First-principles data

1. Ti2AuGa2 (P4/mbm): DFT (r2SCAN) imaginary part of the interband dielectric function at 3 eV 15, imaginary part of the interband dielectric function at 5 eV 11
2. LaAuPb (P6₃/mmc, No. 194): DFT (r2SCAN) lightness (L*) 76, a* -1, colour coordinate b* 7, chroma C* 7
3. monoclinic HfO₂, W_Hf-V_Hf: hybrid DFT (HSE06) (remark: W_Hf–v_Hf can rearrange into a lower defect) defect magnetic moment μ in the q = -2 state 0 μB, defect magnetic moment μ in the q = -3 state 1 μB
4. Rb₂CaZnF₆ (Fm3̄m, No. 225): BEEF-vdW E_f -3.2 eV per atom
5. Ca₃Au₄Ga₄ (Immm, No. 71): DFT (r2SCAN) imaginary part of the interband dielectric function at 3 eV 11, imaginary part of the interband dielectric function at 5 eV 5.8
6. AgBi₂SnS₅ (Cmc2₁, No. 36): r²SCAN+rVV10 bare plasma frequency ωpl 1.81 eV, vF,rms 3.38 ×10⁵ m/s, resistivity–mean free path product (ρλ) 52.6 ×10⁻¹⁶ Ω m², lowest free-carrier plasma energy 0.98 eV, maximum Drude plasma frequency 2.29 eV, electrical resistivity times electron mean free path (ρ·λ) for transport along the best axis 30.9 ×10⁻¹⁶ Ω m²
7. Sb₂Se₃(100) with a Zn(0001) overlayer: r²SCAN+rVV10 shortest nearest-neighbour distance across the interface 2.56 angstrom, interface dipole potential 0.142 eV
8. Ra₂AgScO₄ (P4/mmm, No. 123): DFT (r2SCAN) E_f -2.6 eV per atom
9. HoCu₄Ag (F4̄3m, No. 216): DFT (r2SCAN) V/N 15 Å³ per atom
10. Sr3P6O6N8 (P-3), holes: HSE06 + spin-orbit coupling maximum PF/τ at 300 K 9.4 ×10¹⁰ W/(m K² s), maximum PF/τ at 600 K 17 ×10¹⁰ W/(m K² s), maximum PF/τ at 900 K 23 ×10¹⁰ W/(m K² s)
11. cubic ZrO₂(111) with a c-BN(110) overlayer, fit 2: r²SCAN+rVV10 work of interfacial separation 1.02 J m⁻², shortest nearest-neighbour distance across the interface 1.47 angstrom, interface dipole potential 0.911 eV
12. ZnInGaO₄ (R3m, No. 160), Mn_Zn defect, in the growth that favours it most: r²SCAN with HSE06 band edges formation energy at the VBM for charge state +3 -4.65 eV, formation energy at the VBM for charge state +2 -3.79 eV, formation energy at the VBM for charge state +1 -2.55 eV
13. P63/m Si3N4(10-10) on C2/m As2Te3(001): r²SCAN+rVV10 work of interfacial separation 1.12 J m⁻², shortest nearest-neighbour distance across the interface 1.91 angstrom, interface dipole potential 1.35 eV
14. Y₆Sb₂Te₃Se (C2/m, No. 12): r²SCAN+rVV10 orbital-resolved DOS at EF for Y 4d (eV⁻¹ per Y atom) 0.63, orbital-resolved DOS at EF for Sb 5s (eV⁻¹ per Sb atom) 0.005, orbital-resolved DOS at EF for Sb 5p (eV⁻¹ per Sb atom) 0.063, orbital-resolved DOS at EF for Te 5s (eV⁻¹ per Te atom) 0.004, orbital-resolved DOS at EF for Te 5p (eV⁻¹ per Te atom) 0.069, orbital-resolved DOS at EF for Se 4p (eV⁻¹ per Se atom) 0.039
15. Rh₀.₂₅Pd₀.₇₅Si (Pnma, No. 62), random mixed crystal: DFT (r2SCAN) ΔH_mix -19.3 meV per atom, regular-solution interaction parameter -0.205 eV per shared site, density 7.66 g/cm3, excess volume relative to Vegard's law -0.1 %
16. LaScZn₂Al₂ (P3̄m1, No. 164): DFT (r2SCAN) stiffness matrix element C11 164 GPa, stiffness matrix element C12 35.9 GPa, stiffness matrix element C13 40.8 GPa, stiffness matrix element C33 115 GPa, stiffness matrix element C44 57.3 GPa, stiffness matrix element C14 3.5 GPa